Simulation summary

1. trigonal RuIrAgCu (space group P3m1): DFT (r2SCAN) lowest Γ-point phonon frequency excluding acoustic modes (imaginary reported as negative) 55.12 cm^-1
2. rock-salt LiI, (001) biaxial strain, ε = -0.75%: DFT (PBEsol) lowest Γ-point phonon frequency excluding acoustic modes (imaginary reported as negative) 149.7 cm^-1
3. CrB-type VB: DFT (PBEsol) lowest Γ-point phonon frequency excluding acoustic modes (imaginary reported as negative) 292.4 cm^-1, λe-ph 0.186, electronic MFP λe (T = 300 K) 15.40 nm
4. β-brass (CuZn) (space group Pm-3m), (111) biaxial strain, ε = +2%: DFT (r2SCAN) lowest Γ-point phonon frequency excluding acoustic modes (imaginary reported as negative) 185.1 cm^-1
5. hexagonal Ta2TiCN2 (space group P-6m2): DFT (PBEsol) lowest Γ-point phonon frequency excluding acoustic modes (imaginary reported as negative) 108.7 cm^-1, c-axis ρe-ph at room temperature 53.83 μΩ cm, λe-ph 0.647, electronic MFP λe (T = 300 K) 3.093 nm
6. D022 VAl3, under uniaxial strain of -2.4% in the [110] direction, other dimensions fixed: DFT (r2SCAN) lowest Γ-point phonon frequency excluding acoustic modes (imaginary reported as negative) 234.6 cm^-1
7. B2PSb (space group P-4m2), at 6 GPa: DFT (PBEsol) lowest Γ-point phonon frequency excluding acoustic modes (imaginary reported as negative) 197.6 cm^-1, average κL at room temperature 234.7 W/m-K, phonon thermal conductivity κph in the plane normal to c at room temperature 269.1 W/m-K, κL along the c axis at room temperature 165.7 W/m-K, isotopically pure lattice thermal conductivity κ_pure at room temperature, averaged over x, y and z 310.0 W/m-K
8. tetragonal Ba2RuTaO6 (space group P4/mmm): MACE-MPA-0 (machine-learned potential) lowest Γ-point phonon frequency excluding acoustic modes (imaginary reported as negative) 87.09 cm^-1